DFT results

Sc3RuSi3 in Pnma, (001) surface, ending in Si over Sc by DFT (r2SCAN) -> workfunction 3.54 eV